First-principles data

* rhombohedral Al₃PtTa₂ in R-3m, no. 166: r2SCAN volume of the unit cell (hexagonal axes, Z = 3) 277.9 Å³
* β-cristobalite O₂Si in I-42d, no. 122: AM05 cell volume V (Z = 4) 188.5 Å³
* tetragonal BCLiNi in P4/nmm, no. 129: MACE-MPA-0 (machine-learned potential) volume of the conventional unit cell 76.76 Å³, number of atoms in the cell 8
* orthorhombic Pd₃PtSi₄Zr₂ in C222, no. 21: MACE-MPA-0 (machine-learned potential) unit cell volume (20 atoms) 316.0 Å³
* monoclinic AlCuS₂ in Cm, no. 8: PBEsol volume of the unit cell (8 atoms) 145.8 Å³
* InGa3Sb4Se4Te8 in Pm: r2SCAN+D3(BJ) cell volume V 580.0 Å³, number of formula units Z 1
* monoclinic BaCuSn in C2/m, no. 12: PET-MAD-S 1.6 (machine-learned potential) unit-cell volume 357.9 Å³, number of formula units Z 4
* monoclinic Ni₈Pt₂Sn in C2/m, no. 12: r2SCAN unit cell volume 269.1 Å³, number of formula units Z 2
* tetragonal CaPd₂Ti in P4/mmm, no. 123: MACE-MPA-0 (machine-learned potential) conventional cell volume (4 atoms) 75.34 Å³, volume per atom 18.83 Å³
* full-Heusler Ni₂SnZr: optB86b-vdW unit cell volume (16 atoms) 246.4 Å³
* rhombohedral Bi₃RbTeTi₃ in R-3m, no. 166: r2SCAN volume of the unit cell (hexagonal axes) 1329 Å³, number of formula units Z 6
* Hf3O4 in Imm2: r2SCAN unit cell volume (154 atoms) 1965 Å³